Calculated properties

We ran r2SCAN on hexagonal CaZrNi2As2 in P6_3/mmc and found that its 4p-projected electron count per As site in the occupied bands is 4.2 and its occupied As 4p band centre relative to EF is -3.85 eV.
We ran r2SCAN on tetragonal Ti2VNiIr2Al2 in P-4m2 and found that its 3d-projected electron count per Ti site in the occupied bands is 2.9, its mean energy of the filled titanium 3d states measured from the valence band edge is -2.63 eV, its 3d-projected electron count per V site in the occupied bands is 3.9, its mean energy of the filled vanadium 3d states measured from the valence band edge is -1.86 eV, its 3d-projected electron count per Ni site in the occupied bands is 8.8 and its mean energy of the filled nickel 3d states measured from the valence band edge is -2.52 eV.
We ran r2SCAN on zircon-type lanthanum orthophosphate and found that its 2p-projected electron count per O site in the occupied bands is 4.9 and its mean energy of the filled oxygen 2p states measured from the valence band edge is -2.33 eV.
We ran r2SCAN on tetragonal La2Cu3ZnAl4 in P-4m2 and found that its 5d-projected electron count per La site in the occupied bands is 2.4, its occupied La 5d band centre relative to EF is -2.01 eV, its 4f-projected electron count per La site in the occupied bands is 0.1, its occupied La 4f band centre relative to EF is -1.61 eV, its 3d-projected electron count per Cu site in the occupied bands is 9.7 and its occupied Cu 3d band centre relative to EF is -3.29 eV.
We ran r2SCAN on trigonal YMgInGe2 in P3m1 and found that its 4s-projected electron count per Ge site in the occupied bands is 1.4, its occupied Ge 4s band centre relative to EF is -9.00 eV, its 4p-projected electron count per Ge site in the occupied bands is 3.5 and its occupied Ge 4p band centre relative to EF is -2.80 eV.
We ran r2SCAN on Pd6Zn3In in P21/m and found that its 4d-projected electron count per Pd site in the occupied bands is 9.5, its occupied Pd 4d band centre relative to EF is -2.95 eV, its 3d-projected electron count per Zn site in the occupied bands is 10, its occupied Zn 3d band centre relative to EF is -7.29 eV, its 5s-projected electron count per In site in the occupied bands is 1.1 and its occupied In 5s band centre relative to EF is -6.24 eV.
When tetragonal CaLa2Pt4Ge3 in P-4m2 is calculated with r2SCAN, the 4s-projected electron count per Ge site in the occupied bands is 1.5, the occupied Ge 4s band centre relative to EF is -9.07 eV, the 4p-projected electron count per Ge site in the occupied bands is 3.0 and the occupied Ge 4p band centre relative to EF is -3.43 eV.
We ran r2SCAN+rVV10 on triclinic C17H9Cl2NO3Zn in P-1 and found that its 2p-projected electron count per C site in the occupied bands is 2.6, its mean energy of the filled carbon 2p states measured from the valence band edge is -5.30 eV, its 2p-projected electron count per O site in the occupied bands is 4.4, its mean energy of the filled oxygen 2p states measured from the valence band edge is -4.92 eV, its 3p-projected electron count per Cl site in the occupied bands is 5.7 and its mean energy of the filled chlorine 3p states measured from the valence band edge is -1.57 eV.
When monoclinic MgNiAs2O7 in P2_1/c is calculated with r2SCAN+U, the 3d-projected electron count per Ni site in the occupied bands is 8.2, the mean energy of the filled nickel 3d states measured from the valence band edge is -2.30 eV, the 4s-projected electron count per As site in the occupied bands is 0.5, the mean energy of the filled arsenic 4s states measured from the valence band edge is -9.01 eV, the 4p-projected electron count per As site in the occupied bands is 1.2 and the mean energy of the filled arsenic 4p states measured from the valence band edge is -5.10 eV.
We ran r2SCAN on VFeCoZn in F-43m and found that its 3d-projected electron count per V site in the occupied bands is 4.1, its occupied V 3d band centre relative to EF is -1.91 eV, its 3d-projected electron count per Fe site in the occupied bands is 6.9, its occupied Fe 3d band centre relative to EF is -2.17 eV, its 3d-projected electron count per Co site in the occupied bands is 7.9 and its occupied Co 3d band centre relative to EF is -2.33 eV.
When orthorhombic Fr2PdP in Amm2 is calculated with r2SCAN+rVV10, the 4d-projected electron count per Pd site in the occupied bands is 9.4, the occupied Pd 4d band centre relative to EF is -2.80 eV, the 3p-projected electron count per P site in the occupied bands is 4.2 and the occupied P 3p band centre relative to EF is -2.19 eV.
When Hf4SnGeN2 in P-6m2 is calculated with r2SCAN, the 5d-projected electron count per Hf site in the occupied bands is 2.8, the occupied Hf 5d band centre relative to EF is -3.52 eV, the 5s-projected electron count per Sn site in the occupied bands is 1.3, the occupied Sn 5s band centre relative to EF is -8.22 eV, the 5p-projected electron count per Sn site in the occupied bands is 2.7 and the occupied Sn 5p band centre relative to EF is -3.92 eV.
We ran r2SCAN on tetragonal Ta2WRu5B2 in P4/mbm and found that its 2p-projected electron count per B site in the occupied bands is 2.5 and its occupied B 2p band centre relative to EF is -5.07 eV.
We ran r2SCAN on triclinic La4Hf3O12 in P-1 and found that its 2p-projected electron count per O site in the occupied bands is 4.8 and its mean energy of the filled oxygen 2p states measured from the valence band edge is -1.77 eV.
When monoclinic Tl3YPu2Te6 in C2/m is calculated with r2SCAN+rVV10, the 6s-projected electron count per Tl site in the occupied bands is 1.9, the mean energy of the filled thallium 6s states measured from the valence band edge is -4.84 eV, the 6p-projected electron count per Tl site in the occupied bands is 1.0, the 4d-projected electron count per Y site in the occupied bands is 1.8, the 6d-projected electron count per Pu site in the occupied bands is 2.1 and the 5f-projected electron count per Pu site in the occupied bands is 5.4.
We ran r2SCAN on triclinic Y13Co2 in P-1 and found that its 4d-projected electron count per Y site in the occupied bands is 2.0, its occupied Y 4d band centre relative to EF is -1.24 eV, its 3d-projected electron count per Co site in the occupied bands is 8.0 and its occupied Co 3d band centre relative to EF is -1.93 eV.
We ran r2SCAN+rVV10 on Ag2Br3 in C2/m and found that its 4d-projected electron count per Ag site in the occupied bands is 9.8, its occupied Ag 4d band centre relative to EF is -3.05 eV, its 4p-projected electron count per Br site in the occupied bands is 5.4 and its occupied Br 4p band centre relative to EF is -2.56 eV.
We ran r2SCAN on monoclinic Mg16CuAl12 in Cm and found that its 3d-projected electron count per Cu site in the occupied bands is 9.8, its occupied Cu 3d band centre relative to EF is -3.48 eV, its 3p-projected electron count per Al site in the occupied bands is 3.0 and its occupied Al 3p band centre relative to EF is -3.26 eV.
When Mg4IrCu in I422 is calculated with r2SCAN, the 5d-projected electron count per Ir site in the occupied bands is 8.8, the occupied Ir 5d band centre relative to EF is -2.48 eV, the 3d-projected electron count per Cu site in the occupied bands is 9.8 and the occupied Cu 3d band centre relative to EF is -3.31 eV.
We ran r2SCAN on Ba5Au3 in C2/m and found that its 5p-projected electron count per Ba site in the occupied bands is 6.0, its occupied Ba 5p band centre relative to EF is -14.55 eV, its 5d-projected electron count per Au site in the occupied bands is 9.8 and its occupied Au 5d band centre relative to EF is -4.67 eV.
When triclinic C10H12Br2O2 in P-1 is calculated with r2SCAN+rVV10, the 2p-projected electron count per C site in the occupied bands is 2.7, the mean energy of the filled carbon 2p states measured from the valence band edge is -5.54 eV, the 1s-projected electron count per H site in the occupied bands is 0.6, the mean energy of the filled hydrogen 1s states measured from the valence band edge is -5.77 eV, the 2p-projected electron count per O site in the occupied bands is 4.1 and the mean energy of the filled oxygen 2p states measured from the valence band edge is -4.98 eV.
When K3Y2ScO6 in C2/m is calculated with r2SCAN, the 3p-projected electron count per K site in the occupied bands is 6.0, the mean energy of the filled potassium 3p states measured from the valence band edge is -12.24 eV, the 4d-projected electron count per Y site in the occupied bands is 1.2, the mean energy of the filled yttrium 4d states measured from the valence band edge is -1.69 eV, the 3d-projected electron count per Sc site in the occupied bands is 1.2 and the mean energy of the filled scandium 3d states measured from the valence band edge is -1.59 eV.
We ran r2SCAN+rVV10 on monoclinic SrPb5Te6 in C2/m and found that its 6s-projected electron count per Pb site in the occupied bands is 2.0, its mean energy of the filled lead 6s states measured from the valence band edge is -7.38 eV, its 6p-projected electron count per Pb site in the occupied bands is 1.8, its 5s-projected electron count per Te site in the occupied bands is 1.8, its mean energy of the filled tellurium 5s states measured from the valence band edge is -10.41 eV and its 5p-projected electron count per Te site in the occupied bands is 4.6.
We ran r2SCAN on monoclinic Li3Ba2NbN4 in C2/c and found that its 5p-projected electron count per Ba site in the occupied bands is 5.9, its mean energy of the filled barium 5p states measured from the valence band edge is -12.06 eV, its 4d-projected electron count per Nb site in the occupied bands is 3.4, its mean energy of the filled niobium 4d states measured from the valence band edge is -2.36 eV, its 2p-projected electron count per N site in the occupied bands is 4.5 and its mean energy of the filled nitrogen 2p states measured from the valence band edge is -1.33 eV.